r2SCAN predicts that BaIrO2 [Cmcm] has a sizes of spin moments (with spin-orbit coupling, Ir) of 0.15 μB.
r²SCAN+rVV10 gives K3Sr2US6 [C2/m] a sizes of spin moments (with spin-orbit coupling, U) of 1.10 μB and a net spin moment (with spin-orbit coupling) of 0.94 μB per formula unit.